DFT results

[TASK] Ag3BrI2 (Imm2), (010) surface, 13.5 Å film: conduction band minimum below the vacuum level = 3.48 eV
[LAK] ordered Sn0.25Si0.25Ge0.5 (Pmc2_1, orthorhombic), (0 1 0) slab, 21.3 Å film, hydrogen-capped: conduction band minimum below the vacuum level = 3.64 eV
[r²SCAN] monoclinic ScSr2SbO6, (0 0 1) slab, top layer 2 O, then ScSb, from the bulk band edges: conduction band minimum below the vacuum level = 1.57 eV
[HSE06] InAgSeS (Cc, monoclinic), (1 1 0) slab, top layer Ag, then Se, from the bulk band edges: conduction band minimum below the vacuum level = 4.88 eV
[HSE06] NbTa2O7F (Cmmm, orthorhombic), (1 2 0) slab, top layer O, then TaO, from the bulk band edges: conduction band minimum below the vacuum level = 4.48 eV
[HSE06] Y2PdAs2 (P63mc), (11-20) surface, 4.2 Å film (remark: doubtful: this k-mesh is coarse for a metal): conduction band minimum below the vacuum level = 3.31 eV
[HSE06] BaTiO3 (Amm2), (100) surface, ending in TiO2 over BaO, from the bulk band edges: conduction band minimum below the vacuum level = 3.62 eV [experiment: BaTiO3 (phase not stated): surface electron affinity 3.82 eV (conduction band minimum relative to vacuum)]
[HSE06] chalcopyrite AlCuS2, (1 0 2) slab, top layer AlCuS2, then AlCuS2, from the bulk band edges: conduction band minimum below the vacuum level = 3.22 eV
[WC] ordered Cd0.4Zn0.6S (Cm, monoclinic), (0 1 0) slab, 7.8 Å film: conduction band minimum below the vacuum level = 4.05 eV
[r²SCAN] ordered NaCl0.8Br0.2 (C2/m, monoclinic), (0 1 0) slab, 6.0 Å film: conduction band minimum below the vacuum level = 1.58 eV
[TASK] CdSiSb2 (I-42d), (110) surface, 9.0 Å film: conduction band minimum below the vacuum level = 4.21 eV
[PBEsol] Y2O3, (001) film, about 13 Å thick, with Lu for the outermost Y: conduction band minimum below the vacuum level = 1.83 eV